formula; space group; method; result
SnLa3O3; C2/m, no. 12; r2SCAN; "magnetization 0.028 T; spin polarization at EF -44 %"
Pu2BaCl8; Cm, no. 8; r2SCAN+U; magnetization 0.40 T
ZnPtRhNi; F-43m, no. 216; r2SCAN; magnetization 0.42 T
TiNpAcO6; P312, no. 149; r2SCAN+U; magnetization 0.17 T
CaY2Pd; Cmcm; r2SCAN; "magnetization 0.13 T; spin polarization at EF 10 %"
Mn5V3Hf4; Amm2, no. 38; r2SCAN; "magnetization 0.28 T; spin polarization at EF -4 %"
LiAgPuF6; P-31c; r2SCAN+U; magnetization 0.35 T
PdNi; Pmma, no. 51; r2SCAN; "magnetization 0.56 T; spin polarization at EF -70 %"